Calculated properties

crystal; symmetry; theory; mean linear thermal expansivity at room temperature [10⁻⁶/K]; Grüneisen coefficient at a temperature of 300 K; constant-pressure heat capacity (Cp) at room temperature [J/(mol K)]; entropy (298.15 K) [J/(mol K)]
calcite-type gallium borate (GaBO3); -; PET-OMAD-S (machine-learned potential); 6.663; 1.265; 78.95; 66.65
cubic MoIr₃; Pm3̄m; PET-OMAD-S (machine-learned potential); 7.421; 2.718; 97.00; 135.84